| Crystal | Symmetry | System | Theory | Result |
|---|---|---|---|---|
| Ga₂Te₅ | C2/m | - | r2SCAN+rVV10 | √⟨u²⟩ per Cartesian component for Ga at 298 K 0.129 Å; √⟨u²⟩ per Cartesian component for Te at 298 K 0.129 Å |
| Zr₃NbN₄ | R-3m | (11-20) facet, 8.0 Å film | HSE06 | calculated band gap Eg 0.0 eV |
| ordered CdS₀.₂₅Se₀.₂₅Te₀.₅ | P3m1 | - | HSE06 | V/N 31 A^3/atom |
| C₂H₄N₄ | Cc | - | r2SCAN+rVV10 | E_hull 259 meV atom⁻¹; E_coh 4.37 eV/atom; calculated density 1.50 g/cm³ |